DFT results

compound; symmetry; functional; net magnetization [Bohr magnetons per atom]
NaZnP; Pnma, No. 62; HSE06+D3; 0.00
SrBi2Al2O7; I4/mmm, No. 139; r²SCANh; 0.00